We ran r2SCAN+rVV10 with HSE06 band edges on a hexagonal NiSb(10-11) contact to tetragonal AgLaOS(001), lattice match 3 (remark: this method failed a lab check: a barrier's change between two metals on one substrate) and found that its n-type Schottky barrier is 1.61 eV and its p-type Schottky barrier is 0.788 eV.
We ran r2SCAN+rVV10 with HSE06 band edges on monolayer ZrS3 on Zn(10-10) (remark: this method failed a lab check: a barrier's change between two contacts, against spectra) and found that its n-type Schottky barrier is 0.119 eV and its p-type Schottky barrier is 1.905 eV.
We ran r2SCAN+rVV10 with HSE06 band edges on a MgCu2-type ZrW<sub>2</sub>(111) contact to monoclinic MnPS<sub>3</sub>(001) (remark: this method failed a lab check: a barrier's change between two metals on one substrate) and found that its n-type Schottky barrier is 1.35 eV and its p-type Schottky barrier is 1.63 eV.
We ran r2SCAN+rVV10 with HSE06 band edges on an orthorhombic ScGe<sub>2</sub>(010) contact to orthorhombic Sr<sub>2</sub>In<sub>2</sub>O<sub>5</sub>(100) (remark: this method failed a lab check: a barrier's change between two metals on one substrate) and found that its n-type Schottky barrier is -0.126 eV and its p-type Schottky barrier is 2.42 eV.
When a hexagonal Ta<sub>2</sub>GaC(0001) contact to scheelite-type CaZnF<sub>4</sub>(101) is calculated with r2SCAN+rVV10 with HSE06 band edges (remark: this method failed a lab check: a barrier's change between two metals on one substrate), the n-type Schottky barrier is 1.59 eV and the p-type Schottky barrier is 6.23 eV.
We ran r2SCAN+rVV10 with HSE06 band edges on P213 CoSi(110) on P21/m PbTi3O7(100) (remark: this method failed a lab check: a barrier's change between two metals on one substrate) and found that its n-type Schottky barrier is 0.97 eV and its p-type Schottky barrier is 2.32 eV.
When Au on Si(001) is calculated with r2SCAN with HSE06 band edges (remark: this method failed a lab check: a barrier's change between two contacts on one III–V crystal; this method failed a lab check: a barrier's change between two nitrides or other such compounds on Si or Ge), the n-type Schottky barrier is 0.73 eV and the p-type Schottky barrier is 0.39 eV. In the lab, Au on Si shows a Schottky barrier for electrons of 0.79 eV (single crystal, 298 K, n-type, vacuum-cleaved surface, internal photoemission) and a Schottky barrier for holes of 0.34 eV ((111) face, p-type, cleaved surface, C-V).
When a hexagonal Ta<sub>2</sub>GaC(0001) contact to orthorhombic Mg<sub>2</sub>SiO<sub>4</sub>(101) is calculated with r2SCAN+rVV10 with HSE06 band edges (remark: this method failed a lab check: a barrier's change between two metals on one substrate), the n-type Schottky barrier is 2.14 eV and the p-type Schottky barrier is 4.65 eV.
We ran r2SCAN+rVV10 with HSE06 band edges on monolayer PtSe<sub>2</sub>/Co(0001) (remark: this method failed a lab check: a barrier's change between two contacts, against spectra) and found that its n-type Schottky barrier is 1.057 eV and its p-type Schottky barrier is 0.684 eV.
We ran r2SCAN+rVV10 with HSE06 band edges on a C49 ZrSi<sub>2</sub>(001) contact to TiO<sub>2</sub>(100) (P4<sub>2</sub>/mnm) (remark: this method failed a lab check: a barrier's change between two metals on one substrate) and found that its n-type Schottky barrier is 0.469 eV and its p-type Schottky barrier is 2.91 eV.
When IrGe on α-Ga2O3(11-20) is calculated with r2SCAN with HSE06 band edges (remark: this method failed its lab check), the n-type Schottky barrier is 1.59 eV and the p-type Schottky barrier is 3.04 eV.
We ran r2SCAN+rVV10 with HSE06 band edges on a cubic RuAl(111) contact to tetragonal BaMoO<sub>4</sub>(101) (remark: this method failed a lab check: a barrier's change between two metals on one substrate) and found that its n-type Schottky barrier is 1.24 eV and its p-type Schottky barrier is 4.29 eV.
When Si(110) covered by C<sub>49</sub>-TiSi<sub>2</sub>, with interfacial O is calculated with r2SCAN with HSE06 band edges (remark: this method failed its lab check), the n-type Schottky barrier is 0.39 eV and the p-type Schottky barrier is 0.73 eV.
When P63/mmc TaS2(0001) on F-43m CdSe(110) is calculated with r2SCAN+rVV10 with HSE06 band edges (remark: this method failed a lab check: a barrier's change between two metals on one substrate), the n-type Schottky barrier is 1.06 eV and the p-type Schottky barrier is 0.326 eV.
We ran r2SCAN+rVV10 with HSE06 band edges on a tetragonal TiGa<sub>3</sub>(112) contact to α-B<sub>6</sub>O(01-12) (remark: this method failed a lab check: a barrier's change between two metals on one substrate) and found that its n-type Schottky barrier is 1.19 eV and its p-type Schottky barrier is 1.62 eV.
We ran r2SCAN+rVV10 with HSE06 band edges on a 3C-Ag(111) contact to sillenite-type Bi<sub>12</sub>GeO<sub>20</sub>(100), lattice match 3 (remark: this method failed a lab check: a barrier's change between two metals on one substrate) and found that its n-type Schottky barrier is 0.769 eV and its p-type Schottky barrier is 2.60 eV.
We ran r2SCAN+rVV10 with HSE06 band edges on a monoclinic CuAl(11-2) contact to rhombohedral RbSmSe<sub>2</sub>(10-14) (remark: this method failed a lab check: a barrier's change between two metals on one substrate; 4f levels left out) and found that its n-type Schottky barrier is 0.79 eV and its p-type Schottky barrier is 1.72 eV.
We ran r2SCAN+rVV10 with HSE06 band edges on Ag(001) on Sc2O3(110) (bixbyite structure) and found that its n-type Schottky barrier is 2.39 eV.
When a film of Mo(110) on Al-terminated LiAlO<sub>2</sub>(101) is calculated with r2SCAN+rVV10 with HSE06 band edges, the n-type Schottky barrier is 2.89 eV.
When a film of CuPd(110) on β-gallia-type Al<sub>2</sub>O<sub>3</sub>(100) is calculated with r2SCAN+rVV10 with HSE06 band edges, the n-type Schottky barrier is 2.98 eV.
When LaSi on Si(001), with segregated Te is calculated with r2SCAN with HSE06 band edges (remark: this method failed its lab check), the n-type Schottky barrier is 0.29 eV and the p-type Schottky barrier is 0.83 eV.
When a film of Hf(0001) on tetragonal zirconia-type HfO<sub>2</sub>(101) is calculated with r2SCAN+rVV10 with HSE06 band edges, the n-type Schottky barrier is 1.38 eV. Experimentally, Hf on HfO2 has a Schottky barrier for electrons of 2.15 eV (passive or anodic film on its parent metal, in electrolyte, internal photoemission).
When monolayer SnS/Nb(110) is calculated with r2SCAN+rVV10 with HSE06 band edges (remark: the sheet didn't stay whole; this method failed a lab check: a barrier's change between two contacts, against spectra), the n-type Schottky barrier is 1.14 eV and the p-type Schottky barrier is 0.994 eV.
We ran r2SCAN with hybrid band edges on a-Si<sub>0.7</sub>Nd<sub>0.3</sub>O<sub>1.85</sub> on a 4H-SiC substrate (remark: a learned potential made the glass; this method failed a lab check: barrier for electrons; 4f levels left out) and found that its conduction-band offset (Si<sub>0.7</sub>Nd<sub>0.3</sub>O<sub>1.85</sub> minus 4H-SiC) is 2.37 eV.
When Te_As at the Pd(001)/GaAs(001) interface (at a coverage of 1.56 × 10¹⁴ atoms cm⁻²) is calculated with DFT-HSE06 (remark: a lone dopant may differ; an idealized interface; the same calculation in r2SCAN failed its lab check on Si and Ge), the n-type Schottky barrier height is 0.64 eV and the valence-band Schottky barrier is 0.71 eV.
We ran r2SCAN with HSE06 band edges on BeTe(110) covered by Pd<sub>2</sub>As (remark: this method failed its lab check) and found that its n-type Schottky barrier is 1.75 eV and its p-type Schottky barrier is 0.66 eV.
We ran r2SCAN with HSE06 band edges on InAlAs<sub>2</sub>(001) covered by Hf<sub>2</sub>Ga (remark: this method failed its lab check) and found that its n-type Schottky barrier is 0.51 eV and its p-type Schottky barrier is 0.85 eV.
We ran r2SCAN with HSE06 band edges on AlSb(001) covered by Y<sub>3</sub>Ge<sub>5</sub> (remark: this method failed a lab check: a barrier's change between two contacts on one III–V crystal; this method failed a lab check: a barrier's change between two nitrides or other such compounds on Si or Ge) and found that its n-type Schottky barrier is 0.98 eV and its p-type Schottky barrier is 0.60 eV.
We ran r2SCAN with HSE06 band edges on La5Si3 on Si(111), with segregated Ga (remark: this method failed its lab check) and found that its n-type Schottky barrier is 0.41 eV and its p-type Schottky barrier is 0.71 eV.
When Si(100) covered by ScAs is calculated with r2SCAN with HSE06 band edges (remark: this method failed its lab check), the n-type Schottky barrier is 0.19 eV and the p-type Schottky barrier is 0.93 eV.
When a hexagonal BaAg<sub>5</sub>(10-10) contact to tetragonal CuBSe<sub>2</sub>(110) is calculated with r2SCAN+rVV10 with HSE06 band edges (remark: this method failed a lab check: a barrier's change between two metals on one substrate), the n-type Schottky barrier is 1.25 eV and the p-type Schottky barrier is 1.10 eV.
When N-terminated diamond(110) covered by Yb<sub>3</sub>Si<sub>5</sub> is calculated with r2SCAN with HSE06 band edges (remark: this method failed its lab check), the n-type Schottky barrier is 1.83 eV and the p-type Schottky barrier is 3.46 eV.